{"formula": "FeNiCa2O6", "sg": "R-3", "xc": "r2SCAN+U, harmonic", "r2SCAN+U top-to-bottom frequency ratio of the first phonon gap (1 if gapless)": 1.07, "E_ZPE (r²SCAN+U) [meV/atom]": 57.4, "lattice vibrational entropy at 298 K from r²SCAN+U harmonic phonons [J/(mol K)]": 208}
{"formula": "ilmenite-type MnNiO3", "xc": "harmonic phonons (r2SCAN+U, with PBE+U's Born charges)", "r2SCAN+U top-to-bottom frequency ratio of the first phonon gap (1 if gapless)": 1.1, "E_ZPE (r²SCAN+U) [meV/atom]": 76.7, "lattice vibrational entropy at 298 K from r²SCAN+U harmonic phonons [J/(mol K)]": 73.0, "vibrational heat capacity C_v at 298 K from r2SCAN+U harmonic phonons [J/(mol K)]": 89.0}